Calculations on Ta$_{4}$Ir$_{5}$Bi$_{5}$ [I$\bar{4}$] with DFT (r2SCAN) (remark: doubtful: two programs disagree under PBEsol) yield an effective mass of electrons of 0.81 mₑ.